| Crystal | Symmetry | Method | Result |
|---|---|---|---|
| Ir1 Mn2 Pd1 | C2/m | PBEsol | unit-cell volume 107.4 Å³; number of formula units Z 2 |
| Cl2 Pb1 Si1 Sr2 | C2/c | HISS | unit cell volume 756.6 Å³; number of formula units Z 4 |
| Ag1 Si23 | Pm-3n | r2SCAN | cell volume V (48 atoms) 1058 Å³; volume per atom 22.04 Å³ |
| Ta6Co7 | R-3m | PBE | cell volume (hexagonal axes, Z = 3) 535.1 Å³ |
| Al1 B1 Sb2 | R3m | PBE | volume of the conventional unit cell (hexagonal axes) 289.7 Å³; number of atoms in the cell 12 |
| ordered In0.5Ga1.5O3 | Cm | SevenNet-l3i5 (machine-learned potential) | cell volume 237.8 Å³; number of atoms in the cell 20 |
| Fe1 Ge1 Rh1 | P-62m | PET-OMat-S (machine-learned potential) | unit-cell volume (Z = 3) 127.6 Å³ |
| LaPd2Sb2 | P4/nmm | r2SCAN | conventional cell volume (Z = 2) 229.7 Å³ |
| TaBeZn | Imma | r2SCAN | unit cell volume 156.0 Å³; number of atoms in the cell 12; volume per atom 13.00 Å³ |
| Cd1 Mn1 | Pm-3m | PBE | unit cell volume (2 atoms) 35.48 Å³; volume per atom 17.74 Å³ |
| As3 Ba6 Se1 | P21/c | r²SCAN+rVV10 | cell volume (20 atoms) 806.0 Å³ |
| In4 Li1 Rh5 | C2/m | r2SCAN | volume of the unit cell (20 atoms) 317.0 Å³ |
| Ca1 Fe4 Sc1 | F-43m | PBEsol | unit cell volume (Z = 4) 341.7 Å³ |
| Al1 Na2 Sc1 Se4 | P2/m | PET-OMat-S (machine-learned potential) | unit cell volume 181.1 Å³; number of formula units Z 1 |
| ordered Fr2KI0.5Cl2.5 | P-3m1 | HSE06 | unit cell volume (12 atoms) 522.6 Å³ |
| Co1 Ta1 | Pnma | r2SCAN | conventional cell volume 112.6 Å³; number of atoms in the cell 8 |
| ScCo2TaO6 | R3 | PET-OMat-S (machine-learned potential) | unit cell volume (hexagonal axes) 340.5 Å³; number of atoms in the cell 30 |
| Rh5AgIn4 | P4/mmm | PBEsol | unit cell volume (10 atoms) 160.0 Å³ |
| Nb5 Ta2 Ti1 | I4/mmm | mBEEF | volume of the unit cell 277.1 Å³; number of formula units Z 2 |
| NbMoS4 | Amm2 | r²SCAN+D3(BJ) | volume of the unit cell 224.6 Å³; number of formula units Z 2 |
| Al1 C2 W2 Zr1 | P63/mmc | r2SCAN | unit cell volume 157.0 Å³; number of formula units Z 2 |
| Hg1 Pb2 Sn1 Te4 | R3m | PET-MAD-S 1.6 (machine-learned potential) | volume of the conventional unit cell (hexagonal axes, 24 atoms) 786.8 Å³; volume per atom 32.78 Å³ |
| ordered TiGe0.5Si1.5 | Pmmn | revTPSS | unit cell volume (12 atoms) 171.8 Å³; volume per atom 14.32 Å³ |
| Ag2 Au4 Cd1 Li2 | C2/m | PET-OMAD-S (machine-learned potential) | unit cell volume 295.1 Å³; number of atoms in the cell 18 |